Computed values

Calculations on tetragonal Cu2BaS2 (element: Cu) with r2SCAN+rVV10, harmonic yield a band-edge frequency ratio f_upper/f_lower of the first phononic bandgap calculated with r2SCAN (1 if no gap exists) of 1.17, a zero-point energy (ZPE) calculated with r2SCAN of 27.4 meV/atom, a phonon entropy at 298 K calculated with r2SCAN of 190.5 J/(mol K), a harmonic phonon specific heat Cph at 298 K using the r2SCAN functional of 118.5 J/(mol K), a Cu phonon band center from r2SCAN of 99 cm⁻¹ and a 1D u_rms(Cu) at 298 K (r2SCAN) of 0.129 Å.

Calculations on La3Au3Sb4 (I-43d) (element: Sb) with a learned potential, harmonic, on a structure that the potential relaxed and DFT didn't yield an ω_upper/ω_lower of the lowest phonon gap (MLIP, 1 if none) of 1.09, an EZP (ML potential) of 20.1 meV/atom, a harmonic lattice entropy at 298 K from ML force field phonons of 432 J/(mol K), a MLIP-predicted mean antimony phonon frequency of 120 cm⁻¹ and an rms displacement of Sb along one axis at 298 K from a machine-learned potential of 0.079 Å.